First-principles data

formula; space group; case; functional; remark; result
tetragonal Rh2In2Sn; P4/mbm; -; DFT-r2SCAN; -; volume 18.7 Å³/atom
Mg3Ag3Ga8; Immm; -; r2SCAN with the coupling to phonons; -; Sommerfeld coefficient γ in r2SCAN 9.47 mJ/(mol K²)
4H-SiC; -; vacancy–Ge complex (Vac_Si–Ge_Si); DFT-r2SCAN; "Ge_Si–v_Si(0) can rearrange into a lower defect; Ge_Si–v_Si can rearrange into a lower defect; v_Si can rearrange into a lower defect"; binding energy (positive if they attract) (Ge_Si(0) + v_Si(0) → Ge_Si–v_Si(0)) -0.03 eV
C4H6B12Cs2I12N2; C2/m; -; r2SCAN+rVV10; -; "mean Bader basin volume (Cs) 40.5 Å³; mean Bader basin volume (B) 7.2 Å³; mean Bader basin volume (C) 10.9 Å³; mean Bader basin volume (N) 23.0 Å³; mean Bader basin volume (H) 7.2 Å³; mean Bader basin volume (I) 47.4 Å³"
tetragonal Li3La2AlSn4; P-4m2; -; DFT-r2SCAN; -; "interband ε2 (0.5 eV) 46; interband ε2 (0.75 eV) 21; interband ε2 (1 eV) 17; interband ε2 (1.25 eV) 15; interband ε2 (1.5 eV) 17; interband ε2 (2 eV) 21"
hexagonal Hf6MnSb2; P-62m; -; DFT-r2SCAN; -; bulk modulus 120 GPa
Ni2NbSn; P63/mmc; -; DFT-r2SCAN; -; "permittivity at 633 nm (ε1) 17; permittivity at 633 nm (ε2) 30"
orthorhombic Ni5RhGa2; Pbam; -; DFT-r2SCAN; -; "field gradient Vzz (Rh) -6.59 ×10²¹ V/m²; field gradient's asymmetry (Rh) 0.33; field gradient Vzz (Ga) 1.78 ×10²¹ V/m²; field gradient's asymmetry (Ga) 0.44; quadrupole coupling size (Ga) 7.37 MHz; highest NQR line (Ga) 3.80 MHz"